Ca3Ce2PuP6 (C2/m) | r2SCAN | cell volume V 587.5 Å³ | number of atoms in the cell 24 | volume per atom 24.48 Å³
PtCoCu6 (P4/mmm, No. 123) | PET-OMat-S (machine-learned potential) | volume of the conventional unit cell (Z = 1) 98.00 Å³